Calculated properties

Calculations on LiTiVC14S4 [P1] (double counting: fixed, bands: pbesol, kelvin: 600) with PBEsol+DMFT at 600 K with a fixed double counting, paramagnetic yield a DMFT-calculated electronic gap of the paramagnet of 0.0 eV, an effective mass enhancement from dynamical mean-field theory of 1.93, a Sommerfeld coefficient γ per formula unit from DMFT of 14.9 mJ/(mol K²), a largest long-lived local moment of the paramagnet along a single axis from dynamical mean-field theory of 1.04 μB and a largest unscreened (instantaneous) local moment along one axis within DMFT of 2.02 μB.

With PBEsol+DMFT at 600 K, paramagnetic, we obtain for HfCo2O6 [P-31m] (double counting: following, bands: pbesol, kelvin: 600) a DMFT-calculated electronic gap of the paramagnet of 0.0 eV, an effective mass enhancement from dynamical mean-field theory of 3.21, a Sommerfeld coefficient γ per formula unit from DMFT of 85.5 mJ/(mol K²), a largest long-lived local moment of the paramagnet along a single axis from dynamical mean-field theory of 0.90 μB and a largest unscreened (instantaneous) local moment along one axis within DMFT of 1.53 μB.

With PBEsol+DMFT at 600 K with a fixed double counting, paramagnetic, we obtain for SnNi9 [P4/mmm] (double counting: fixed, bands: pbesol, kelvin: 600) a DMFT-calculated electronic gap of the paramagnet of 0.0 eV, an effective mass enhancement from dynamical mean-field theory of 2.00, a Sommerfeld coefficient γ per formula unit from DMFT of 124.7 mJ/(mol K²), a largest long-lived local moment of the paramagnet along a single axis from dynamical mean-field theory of 0.33 μB and a largest unscreened (instantaneous) local moment along one axis within DMFT of 1.05 μB.

With PBEsol+DMFT at 600 K with a fixed double counting, paramagnetic, we obtain for MgCoNi [Amm2] a DMFT-calculated electronic gap of the paramagnet of 0.0 eV, an effective mass enhancement from dynamical mean-field theory of 1.82, a Sommerfeld coefficient γ per formula unit from DMFT of 21.2 mJ/(mol K²), a largest unscreened (instantaneous) local moment along one axis within DMFT of 1.50 μB and a largest long-lived local moment of the paramagnet along a single axis from dynamical mean-field theory of 0.61 μB.

Calculations on PdRh3Fe8 [P4/mmm] with r2SCAN+DMFT at 600 K with a fixed double counting, paramagnetic yield a DMFT-calculated electronic gap of the paramagnet of 0.0 eV, a largest unscreened (instantaneous) local moment along one axis within DMFT of 2.74 μB and a largest long-lived local moment of the paramagnet along a single axis from dynamical mean-field theory of 2.50 μB.

Calculations on Zr2FeZn [Fm-3m] (double counting: fixed, bands: pbesol, kelvin: 600) with PBEsol+DMFT at 600 K with a fixed double counting, paramagnetic yield a DMFT-calculated electronic gap of the paramagnet of 0.0 eV, an effective mass enhancement from dynamical mean-field theory of 1.42, a Sommerfeld coefficient γ per formula unit from DMFT of 9.4 mJ/(mol K²), a largest long-lived local moment of the paramagnet along a single axis from dynamical mean-field theory of 0.67 μB and a largest unscreened (instantaneous) local moment along one axis within DMFT of 1.88 μB.

Calculations on CoTiSi [Pnma] with r2SCAN+DMFT at 600 K with a fixed double counting, paramagnetic yield a DMFT-calculated electronic gap of the paramagnet of 0.0 eV, an effective mass enhancement from dynamical mean-field theory of 1.24, a Sommerfeld coefficient γ per formula unit from DMFT of 7.6 mJ/(mol K²), a largest unscreened (instantaneous) local moment along one axis within DMFT of 1.59 μB and a largest long-lived local moment of the paramagnet along a single axis from dynamical mean-field theory of 0.15 μB.

With r2SCAN+DMFT at 600 K with a fixed double counting, paramagnetic, we obtain for Al17BeFe9 [I4mm] a DMFT-calculated electronic gap of the paramagnet of 0.0 eV, a largest unscreened (instantaneous) local moment along one axis within DMFT of 2.27 μB and a long-time local moment from DMFT of 1.90 μB.

Calculations on Co5Y3Ca2C5 [P42] (double counting: fixed, bands: r2scan, kelvin: 600) with r2SCAN+DMFT at 600 K with a fixed double counting, paramagnetic yield a DMFT-calculated electronic gap of the paramagnet of 0.0 eV, a largest long-lived local moment of the paramagnet along a single axis from dynamical mean-field theory of 0.65 μB and a largest unscreened (instantaneous) local moment along one axis within DMFT of 1.49 μB.

Calculations on Cd5CuPd6 [Immm] with PBEsol+DMFT at 600 K with a fixed double counting, paramagnetic yield a DMFT-calculated electronic gap of the paramagnet of 0.0 eV, an effective mass enhancement from dynamical mean-field theory of 1.00, a Sommerfeld coefficient γ per formula unit from DMFT of 5.7 mJ/(mol K²), a largest unscreened (instantaneous) local moment along one axis within DMFT of 0.45 μB and a largest long-lived local moment of the paramagnet along a single axis from dynamical mean-field theory of 0.01 μB.

Calculations on AlNbHf2 [Cmcm] with PBEsol+DMFT at 600 K with a fixed double counting, paramagnetic yield a DMFT-calculated electronic gap of the paramagnet of 0.0 eV, an effective mass enhancement from dynamical mean-field theory of 1.06, a Sommerfeld coefficient γ per formula unit from DMFT of 7.0 mJ/(mol K²), a largest unscreened (instantaneous) local moment along one axis within DMFT of 1.73 μB and a largest long-lived local moment of the paramagnet along a single axis from dynamical mean-field theory of 0.17 μB.